Simulation summary

crystal; space group; method; result
LaNb3O6; P63/mcm; HSE06; "volume of the conventional unit cell 269.0 Å³; number of formula units Z 2"
Rb3CaSn2Br9; P-3m1; r²SCAN+rVV10; "volume of the conventional unit cell 565.5 Å³; number of formula units Z 1; volume per atom 37.70 Å³"